Computed values

When MgGe3S2Se2 (R-3m) is calculated with MACE-MPA-0 (machine-learned potential), the volume is 21.2 Å³/atom.